formula & space group & functional & result \\
\hline
LaGaSn2 & P4/mmm & DFT-r2SCAN & unit-cell volume (4 atoms) 103.2 Å³ \\
ZrNbMo2Ge2 & Pmn21 & HISS & cell volume 197.2 Å³; number of formula units Z 2 \\
Pd4Ni & Fmmm & PET-OMat-S (machine-learned potential) & conventional cell volume (Z = 4) 289.2 Å³; volume per atom 14.46 Å³ \\
Sc6Ir5Pt & Cmmm & PET-OMAD-S (machine-learned potential) & volume of the unit cell 393.2 Å³; number of atoms in the cell 24 \\
Li5MoBr8 & Cmmm & r2SCAN+U & conventional cell volume 663.6 Å³; number of formula units Z 2; volume per atom 23.70 Å³ \\
Hf3Ni4Bi2Sb2 & I-42m & DFT-r2SCAN & volume of the unit cell 450.3 Å³; number of formula units Z 2; volume per atom 20.47 Å³ \\
Zn2ZrO4 & Pc & DFT-r2SCAN & volume of the unit cell (56 atoms) 655.8 Å³ \\
HfZrO4 & Pc & MACE-MPA-0 (machine-learned potential) & volume of the conventional unit cell 138.5 Å³; number of atoms in the cell 12; volume per atom 11.54 Å³ \\
D019 Sc3In & - & PET-OMat-S (machine-learned potential) & unit cell volume (Z = 2) 186.4 Å³ \\
Cd2HgF6 & Immm & DFT-PBEsol & unit-cell volume 242.2 Å³; number of formula units Z 2 \\
Ba4Zn6TlSiSn8 & I-42m & HSE03 & volume of the unit cell (40 atoms) 1077 Å³ \\
Ga2NAs & P3m1 & DFT-PBE & volume of the unit cell (4 atoms) 69.57 Å³ \\
SnSi3Ge4 & I212121 & GFN1-xTB (tight binding) & volume of the unit cell 770.9 Å³; number of formula units Z 4 \\
Mn2IrRh2PtAl2 & P-4m2 & AM05 & cell volume V 108.2 Å³; number of atoms in the cell 8 \\
rutile-type iridium oxide & - & DFT-PBEsol & conventional cell volume (6 atoms) 63.65 Å³; volume per atom 10.61 Å³ \\
lanthanum diantimonide & Cmce & r2SCAN+rVV10 & cell volume V 736.3 Å³; number of atoms in the cell 24 \\